DFT results

Crystal; Symmetry; Theory; Result
Ag2SbO4; P4122; r2SCAN; "computed minimum direct band gap 0.26 eV; computed band-gap energy (incl. SOC) 0.21 eV"
Pb3CdSe4; R-3m; HSE06; computed minimum direct band gap 0.91 eV